Calculated properties

C13H13N3O4 (Pc) | r2SCAN+rVV10 | minimum hydrogen–nitrogen bond distance d_min: 1.02 Å | minimum carbon–hydrogen bond distance d_min: 1.08 Å | minimum oxygen–nitrogen bond distance d_min: 1.23 Å | minimum carbon–oxygen bond distance d_min: 1.25 Å | minimum carbon–nitrogen bond distance d_min: 1.33 Å | shortest C–C distance: 1.37 Å
Ag₂F₈Sn (C2/m, monoclinic) | DFT (r2SCAN) | minimum tin–fluorine bond distance d_min: 1.97 Å | minimum silver–fluorine bond distance d_min: 2.02 Å